We ran WC on Cu$_{2}$Ge in P-62m, hexagonal (remark: doubtful: it includes the strain energy of another functional's geometry) and found that its energy difference ΔE with respect to the Fm-3m phase is -12.20 meV per atom.